Computed values

| Crystal | Symmetry | Case | Functional | Remark | Result |
|---|---|---|---|---|---|
| Ge/MgS0.9375Se0.0625 on Ge(110) | - | - | HSE06+SOC | - | valence-band offset (first layer minus the second layer) 3.151 eV; computed energy gap of the first layer 0.716 eV; computed energy gap of the second layer 4.342 eV |
| W5RuPt4 | P4/mmm, #123 | - | DFT (r2SCAN) | - | real part of the dielectric constant at a wavelength of 633 nm 1.3; imaginary part of the dielectric constant at a wavelength of 633 nm 32 |
| CaBi2F8 | C2/m, #12 | - | DFT (r2SCAN) | - | computed direct band gap 5.08 eV; computed fundamental gap including spin–orbit effects 4.31 eV |
| NaCa2TaO5 | Immm, #71 | - | vdW-DF3-opt2 | - | frequency of the lowest Γ-point optical mode (negative values denote imaginary frequencies) -92.32 1/cm |
| body-centered tetragonal In (101) on cubic ZnGa2O4 (111) | - | - | r²SCAN+rVV10 with HSE06 band edges | this method failed a lab check: a barrier's change between two metals on one substrate | Schottky barrier height for electrons 0.65 eV; Schottky barrier height for holes 3.77 eV |
| K2MoOCl5 | Pnma | - | r²SCAN+U+rVV10 | - | Néel transition temperature 2.0 K; magnetic ordering temperature in the mean-field approximation 5.6 K; paramagnetic Curie–Weiss temperature -5.3 K; total magnon bandwidth W_mag 2.9 meV; highest magnon speed 2.1 km s⁻¹; minimum magnon velocity v_min 0.57 km s⁻¹ |
| NiTa3Nb2N6 | P-6m2, #187 | double counting: fixed, bands: r2scan, kelvin: 600 | r²SCAN+DMFT at 600 K with a fixed double counting | - | relative DMFT spectral weight of the magnetic ions at the poorer gap edge (taken as 0 for no gap or a gap set by a wide band) 0.00 % |
| AgIn4SbSe8 | R3m, #160 | 300 K | r²SCAN+rVV10 | metallic, and in good metals electrons carry most of the heat; the lattice part leaves out scattering by electrons, so may be too high | lattice contribution to the thermal conductivity parallel to a 1.1 W m-1 K-1; LTC along the b-axis 1.1 W m-1 K-1; κ_L along c 1.1 W m-1 K-1 |
| SrRh4As12 | Im-3 | - | DFT (r2SCAN) | - | bulk elastic modulus 119 GPa |
| orthorhombic CuGeO3 | Pmma | - | r²SCAN+U | - | mean Cu Bader volume 10.5 Å³; mean Ge Bader volume 7.7 Å³; mean O Bader volume 14.1 Å³ |
| Cs3NaAu2P2 | Pm, #6 | - | r²SCAN+rVV10 | - | computed direct band gap 1.04 eV; computed fundamental gap including spin–orbit effects 0.90 eV |
| Y2Mo3Si4 | P2_1/c, #14 | (010) slab, top layer YMo, then Si | DFT (r2SCAN) | - | surface formation energy 2.12 J/m2 |
| W3Cr2N5 | P-6m2, #187 | Va_Cr (q = 0), cell size N_atoms = 40 | hybrid DFT (HSE06) | doubtful: the cells may be in different spin or electronic states, so their differences needn't come from the stated change | D(E) averaged from about 0.4 eV below to about 0.4 eV above E_F 0.258 states/eV per atom |
| SbSCl9 | R-3m, #166 | - | r²SCAN+rVV10 | - | electron effective mass for density of states calculations 4.8 m₀; effective density of states for electrons at T = 300 K 2.6e+20 cm⁻³; gap to the next-higher conduction band 0.22 eV; hole mass 8.0 m₀; hole density-of-states effective mass 6.4 m₀; valence band effective density of states N_v at 300 K 4e+20 cm⁻³ |
| Ba3Pd2Sn4 | C2/m, #12 | - | DFT (r2SCAN) | - | elastic constant C11 61.1 GPa; elastic constant C12 33.9 GPa; elastic constant C13 27.0 GPa; elastic constant C22 78.5 GPa; elastic constant C23 40.4 GPa; elastic constant C33 68.2 GPa |
| Ba6PtRu2O12Cl2 | P-3m1, #164 | (0001) slab, top layer Cl, then Ba, from the bulk band edges | hybrid DFT (HSE06) | - | surface electron affinity (EA) 2.73 eV |